First-principles data

With PET-OMAD-S+D3(BJ) (machine-learned potential), we obtain for Al2TeSe in R3m a unit cell volume (hexagonal axes) of 311.7 Å³ and a number of formula units Z of 3.
With hybrid DFT (HSE06), we obtain for Cs3LiGe4 in Pnma a unit cell volume of 1148 Å³ and a number of formula units Z of 4.